DFT results

At the DFT-PBEsol level, Ta2Ti5 (I4/mmm) shows a conventional cell volume of 235.8 Å³, a number of atoms in the cell of 14 and a volume per atom of 16.84 Å³.
According to DFT-r2SCAN, Sr3Zr2RuO9 (P4/mmm) has a volume of the unit cell (15 atoms) of 204.1 Å³.
At the DFT-r2SCAN level, TiB (Cmcm) shows a unit cell volume (Z = 4) of 84.64 Å³.
According to DFT-r2SCAN, Mg2(PO4)Cl (Pna21) has a unit cell volume (32 atoms) of 417.6 Å³.
According to r2SCAN+U, Cs2PbFeI5F (Cm) has a conventional cell volume of 783.6 Å³ and a number of formula units Z of 2.
At the PET-OMat-S (machine-learned potential) level, YUBi2 (P4/mmm) shows a cell volume (4 atoms) of 129.2 Å³.
According to r2SCAN+U+rVV10, Ni5Mo2TeO14 (R3) has a cell volume V (hexagonal axes, 66 atoms) of 778.1 Å³.
According to optB88-vdW, LiVPtHg (F-43m) has a unit cell volume (Z = 4) of 250.9 Å³.
According to DFT-r2SCAN, MnNi3H4 (Pm-3m) has a unit-cell volume (8 atoms) of 53.36 Å³.
According to DFT-PBEsol, NaNbO3 (Amm2) has a unit-cell volume (10 atoms) of 123.5 Å³ and a volume per atom of 12.35 Å³.
According to r2SCAN+SOC, HfScAg8 (P4/m) has a cell volume of 176.6 Å³, a number of formula units Z of 1 and a volume per atom of 17.66 Å³.
At the DFT (LDA) level, Tl (P63/mmc) shows a volume of the unit cell (2 atoms) of 54.50 Å³ and a volume per atom of 27.25 Å³.